Simulation summary

TbNbO4 (I41/amd)
functional: r2SCAN meta-GGA
cell volume V: 352.8 Å³
number of atoms in the cell: 24

monoclinic Ca₄Fe₉O₁₇ (C2)
functional: PBE+U
cell volume V (60 atoms): 730.2 Å³